Simulation summary

r2SCAN gives SrCu5Al7 in Imm2, No. 44 a ΔE_hull of 46 meV atom⁻¹, a cohesive energy E_c of 3.84 eV/atom, a DOS at the Fermi level of 0.23 per eV per atom, a band-structure Sommerfeld coefficient γ_band of 7.2 mJ/(mol K²) and a calculated density of 5.01 g/cm3. r2SCAN gives HfZr2NiRu2Al3 in Amm2 a ΔE_hull of 62 meV atom⁻¹, a cohesive energy E_c of 5.77 eV/atom, a DOS at the Fermi level of 0.60 per eV per atom, a band-structure Sommerfeld coefficient γ_band of 12.69 mJ/(mol K²), a calculated density of 7.85 g/cm3 and a formation energy per atom including spin-orbit coupling of -0.688 eV/atom. r2SCAN predicts that La3Ni3Sn in P6_3/m, No. 176 has a ΔE_hull of 34 meV atom⁻¹, a cohesive energy E_c of 4.61 eV/atom, a DOS at the Fermi level of 0.60 per eV per atom, a band-structure Sommerfeld coefficient γ_band of 9.87 mJ/(mol K²), a calculated density of 6.88 g/cm3 and a formation energy per atom including spin-orbit coupling of -0.469 eV/atom. r2SCAN gives NiRuSb6 in C2/m, No. 12 a ΔE_hull of 0.0 meV atom⁻¹, a cohesive energy E_c of 3.49 eV/atom, a DOS at the Fermi level of 0.014 per eV per atom, a band-structure Sommerfeld coefficient γ_band of 0.24 mJ/(mol K²), a calculated density of 7.52 g/cm3 and a formation energy per atom including spin-orbit coupling of -0.208 eV/atom. r2SCAN gives VMoPt4 in Pmmm a ΔE_hull of 0.0 meV atom⁻¹, a cohesive energy E_c of 6.01 eV/atom, a DOS at the Fermi level of 0.50 per eV per atom, a band-structure Sommerfeld coefficient γ_band of 7.08 mJ/(mol K²), a calculated density of 17.28 g/cm3 and a formation energy per atom including spin-orbit coupling of -0.486 eV/atom. r2SCAN gives CaNiPaS4 in P21/m a ΔE_hull of 66 meV atom⁻¹, a cohesive energy E_c of 5.18 eV/atom, a DOS at the Fermi level of 0.22 per eV per atom, a band-structure Sommerfeld coefficient γ_band of 3.64 mJ/(mol K²), a calculated density of 5.49 g/cm3 and a formation energy per atom including spin-orbit coupling of -1.619 eV/atom. r2SCAN predicts that Ca2Pd17 in R-3m has a ΔE_hull of 33 meV atom⁻¹, a cohesive energy E_c of 4.10 eV/atom, a DOS at the Fermi level of 1.14 per eV per atom, a band-structure Sommerfeld coefficient γ_band of 51.1 mJ/(mol K²) and a calculated density of 9.82 g/cm3. r2SCAN predicts that Hf3Pd12Bi in P4/mmm, No. 123 has a ΔE_hull of 7 meV atom⁻¹, a cohesive energy E_c of 5.13 eV/atom, a DOS at the Fermi level of 0.37 per eV per atom, a band-structure Sommerfeld coefficient γ_band of 14.1 mJ/(mol K²), a calculated density of 12.98 g/cm3 and a formation energy per atom including spin-orbit coupling of -0.706 eV/atom. r2SCAN predicts that Y4C2BiS in P-6m2, No. 187 has a ΔE_hull of 37 meV atom⁻¹, a cohesive energy E_c of 5.75 eV/atom, a DOS at the Fermi level of 0.16 per eV per atom, a band-structure Sommerfeld coefficient γ_band of 2.96 mJ/(mol K²), a calculated density of 6.13 g/cm3 and a formation energy per atom including spin-orbit coupling of -1.125 eV/atom. r2SCAN predicts that MgZrRh in Pnma, No. 62 has a ΔE_hull of 0.0 meV atom⁻¹, a cohesive energy E_c of 4.86 eV/atom, a DOS at the Fermi level of 0.59 per eV per atom, a band-structure Sommerfeld coefficient γ_band of 4.20 mJ/(mol K²) and a calculated density of 6.66 g/cm3. r2SCAN+U gives Ba4NiOs2O12 in R-3m a ΔE_hull of 0.0 meV atom⁻¹, a DOS at the Fermi level of 0.27 per eV per atom, a band-structure Sommerfeld coefficient γ_band of 12.2 mJ/(mol K²), a calculated density of 7.58 g/cm3 and a formation energy per atom including spin-orbit coupling of -2.203 eV/atom. r2SCAN+rVV10 gives SrBi in P4/mmm, No. 123 a ΔE_hull of 82 meV atom⁻¹, a cohesive energy E_c of 3.18 eV/atom, a DOS at the Fermi level of 0.50 per eV per atom, a band-structure Sommerfeld coefficient γ_band of 2.36 mJ/(mol K²), a calculated density of 7.23 g/cm3 and a formation energy per atom including spin-orbit coupling of -0.942 eV/atom. r2SCAN+rVV10 gives Sr3Y3MgS8 in R-3m, No. 166 a ΔE_hull of 54 meV atom⁻¹, a cohesive energy E_c of 5.33 eV/atom, a DOS at the Fermi level of 0.20 per eV per atom, a band-structure Sommerfeld coefficient γ_band of 7.2 mJ/(mol K²) and a calculated density of 3.65 g/cm3. r2SCAN predicts that SrPd2InGa in P4/nmm, No. 129 has a ΔE_hull of 20 meV atom⁻¹, a cohesive energy E_c of 3.79 eV/atom, a DOS at the Fermi level of 0.48 per eV per atom, a band-structure Sommerfeld coefficient γ_band of 5.70 mJ/(mol K²) and a calculated density of 7.51 g/cm3. r2SCAN gives NbNi4Cu in F-43m, No. 216 a ΔE_hull of 21 meV atom⁻¹, a cohesive energy E_c of 4.99 eV/atom, a DOS at the Fermi level of 0.50 per eV per atom, a band-structure Sommerfeld coefficient γ_band of 7.14 mJ/(mol K²) and a calculated density of 9.18 g/cm3. r2SCAN gives Li3Mn2ScSe6 in C2/m, No. 12 a ΔE_hull of 25 meV atom⁻¹, a cohesive energy E_c of 3.80 eV/atom, a DOS at the Fermi level of 0.29 per eV per atom, a band-structure Sommerfeld coefficient γ_band of 8.3 mJ/(mol K²) and a calculated density of 4.60 g/cm3. r2SCAN predicts that Hf3FeNi12 in P4/mmm, No. 123 has a ΔE_hull of 36 meV atom⁻¹, a cohesive energy E_c of 5.35 eV/atom, a DOS at the Fermi level of 0.25 per eV per atom, a band-structure Sommerfeld coefficient γ_band of 9.4 mJ/(mol K²), a calculated density of 11.05 g/cm3 and a formation energy per atom including spin-orbit coupling of -0.377 eV/atom. r2SCAN predicts that Rh2CuZn8 in Immm, No. 71 has a ΔE_hull of 86 meV atom⁻¹, a cohesive energy E_c of 2.64 eV/atom, a DOS at the Fermi level of 0.31 per eV per atom, a band-structure Sommerfeld coefficient γ_band of 8.0 mJ/(mol K²) and a calculated density of 8.66 g/cm3. r2SCAN gives La4CoBi in C2/m, No. 12 a ΔE_hull of 88 meV atom⁻¹, a cohesive energy E_c of 4.20 eV/atom, a DOS at the Fermi level of 0.94 per eV per atom, a band-structure Sommerfeld coefficient γ_band of 13.32 mJ/(mol K²), a calculated density of 7.38 g/cm3 and a formation energy per atom including spin-orbit coupling of -0.397 eV/atom. r2SCAN gives Ti5Ga2Te2 in Cmce, No. 64 a ΔE_hull of 26 meV atom⁻¹, a cohesive energy E_c of 4.36 eV/atom, a DOS at the Fermi level of 0.43 per eV per atom, a band-structure Sommerfeld coefficient γ_band of 9.00 mJ/(mol K²), a calculated density of 6.39 g/cm3 and a formation energy per atom including spin-orbit coupling of -0.622 eV/atom. r2SCAN gives BaAgZn in P-6m2, No. 187 a ΔE_hull of 20 meV atom⁻¹, a cohesive energy E_c of 2.37 eV/atom, a DOS at the Fermi level of 0.68 per eV per atom, a band-structure Sommerfeld coefficient γ_band of 4.77 mJ/(mol K²) and a calculated density of 5.93 g/cm3. r2SCAN gives CuCoOS in P2_1/m, No. 11 a ΔE_hull of 468 meV atom⁻¹, a cohesive energy E_c of 3.93 eV/atom, a DOS at the Fermi level of 0.30 per eV per atom, a band-structure Sommerfeld coefficient γ_band of 2.84 mJ/(mol K²) and a calculated density of 4.87 g/cm3. r2SCAN predicts that NbMnB in P-62m, No. 189 has a ΔE_hull of 69 meV atom⁻¹, a cohesive energy E_c of 5.78 eV/atom, a DOS at the Fermi level of 0.40 per eV per atom, a band-structure Sommerfeld coefficient γ_band of 2.82 mJ/(mol K²) and a calculated density of 7.97 g/cm3. r2SCAN gives alpha-V3S a ΔE_hull of 43 meV atom⁻¹, a cohesive energy E_c of 4.86 eV/atom, a DOS at the Fermi level of 0.76 per eV per atom, a band-structure Sommerfeld coefficient γ_band of 7.16 mJ/(mol K²) and a calculated density of 6.15 g/cm3. r2SCAN gives PmMnOSe2 in P4/nmm, No. 129 a ΔE_hull of 57 meV atom⁻¹, a DOS at the Fermi level of 0.25 per eV per atom, a band-structure Sommerfeld coefficient γ_band of 3.00 mJ/(mol K²), a calculated density of 6.14 g/cm3 and a total magnetic moment μ_tot excluding 4f electrons of 4 μB per formula unit. r2SCAN predicts that La8Au2Ga in C2/m, No. 12 has a ΔE_hull of 23 meV atom⁻¹, a cohesive energy E_c of 4.20 eV/atom, a DOS at the Fermi level of 0.86 per eV per atom, a band-structure Sommerfeld coefficient γ_band of 22.2 mJ/(mol K²), a calculated density of 7.60 g/cm3 and a formation energy per atom including spin-orbit coupling of -0.474 eV/atom. r2SCAN+rVV10 predicts that TiTe2 in R-3m, No. 166 has a ΔE_hull of 39 meV atom⁻¹, a cohesive energy E_c of 4.10 eV/atom, a DOS at the Fermi level of 0.41 per eV per atom, a band-structure Sommerfeld coefficient γ_band of 2.91 mJ/(mol K²), a calculated density of 5.52 g/cm3 and a formation energy per atom including spin-orbit coupling of -0.788 eV/atom. When TiTe2 (P-3m1) is measured, the cohesive energy is 3.84 eV per atom (heats of formation), the density is 6.28 g/cm³ and the formation enthalpy is -50.9 kcal/mol. r2SCAN gives VPd2Cu2 in C2/m, No. 12 a ΔE_hull of 41 meV atom⁻¹, a cohesive energy E_c of 4.28 eV/atom, a DOS at the Fermi level of 0.39 per eV per atom, a band-structure Sommerfeld coefficient γ_band of 4.55 mJ/(mol K²) and a calculated density of 9.75 g/cm3. r2SCAN predicts that La2Rh4AsP3 in P-4m2, No. 115 has a ΔE_hull of 71 meV atom⁻¹, a cohesive energy E_c of 5.43 eV/atom, a DOS at the Fermi level of 0.54 per eV per atom, a band-structure Sommerfeld coefficient γ_band of 12.6 mJ/(mol K²) and a calculated density of 8.19 g/cm3. r2SCAN gives Ta2CuZn in P4mm, No. 99 a ΔE_hull of 65 meV atom⁻¹, a cohesive energy E_c of 5.33 eV/atom, a DOS at the Fermi level of 0.61 per eV per atom, a band-structure Sommerfeld coefficient γ_band of 5.80 mJ/(mol K²), a calculated density of 13.3 g/cm3 and a formation energy per atom including spin-orbit coupling of -0.013 eV/atom. r2SCAN gives La4RuSb in P2_1/m, No. 11 a ΔE_hull of 83 meV atom⁻¹, a cohesive energy E_c of 4.74 eV/atom, a DOS at the Fermi level of 0.78 per eV per atom, a band-structure Sommerfeld coefficient γ_band of 10.98 mJ/(mol K²), a calculated density of 6.71 g/cm3 and a formation energy per atom including spin-orbit coupling of -0.643 eV/atom. r2SCAN predicts that NdNiSn in Pnma, No. 62 (remark: 4f levels left out) has a ΔE_hull of 0.0 meV atom⁻¹, a DOS at the Fermi level of 0.78 per eV per atom, a band-structure Sommerfeld coefficient γ_band of 5.52 mJ/(mol K²), a calculated density of 8.21 g/cm3 and a formation energy per atom including spin-orbit coupling of -0.651 eV/atom.